First-principles data

1. RbGeIBr2 (space group P21/m): HSE06 calculated minimum vertical gap between the valence and conduction bands 3.44 eV, calculated Eg (with SOC) 3.24 eV, calculated smallest same-k valence-to-conduction gap with SOC 3.33 eV
2. V3Pt in contact with F-terminated diamond (110): r2SCAN with HSE06 band edges (remark: this method failed its lab check) φBn 0.53 eV, φBp 4.77 eV
3. HgCd3Te4 (space group P-4m2): r2SCAN + SOC (remark: The undoped crystal's own electrons and holes change the coefficient by 10 μV/K or more up to 10¹⁸ per cm³ at 600 K and up to 10¹⁹ at 900 K, and the second set's often at heavier doping and lower temperature too. Those values, of which some even have their sign reversed, hang on the gap, and on giving electrons and holes the same relaxation time. r2SCAN usually makes a gap too narrow. HSE06 gives these bands a gap of 0.84 eV) Seebeck coefficient S of the undoped material at 300 K -634 μV/K, Seebeck coefficient S of the undoped material at 600 K -311 μV/K, Seebeck coefficient S of the undoped material at 900 K -207 μV/K
4. GaSbO4 (space group I41md): r2SCAN K0 214 GPa
5. BaSr3Sn2 (space group Pmc21), holes: r2SCAN + SOC (remark: The undoped crystal's own electrons and holes change the coefficient by 10 μV/K or more up to 10¹⁹ per cm³ at 600 K and up to 10²⁰ at 900 K, and the second set's often at heavier doping and lower temperature too. Those values, of which some even have their sign reversed, hang on the gap, and on giving electrons and holes the same relaxation time. r2SCAN usually makes a gap too narrow) thermopower at 900 K for a doping level of 1e+18 cm⁻³ -176 μV/K, thermopower at 900 K for a doping level of 1e+20 cm⁻³ 264 μV/K, thermopower at 900 K for a doping level of 1e+21 cm⁻³ 110 μV/K
6. CuFe2Rh3S8 (space group R3m): HSE06 calculated band gap 0.73 eV
7. KCuIrBr6 (space group C2): HSE06 largest magnitude of the magnetisation integrated over one Cu-centred atomic sphere 0.60 μ_B
8. Sr3Er2O5Cl2 (space group I4/mmm): r2SCAN (remark: 4f moments left out) magnetic moment 0.00 μB per atom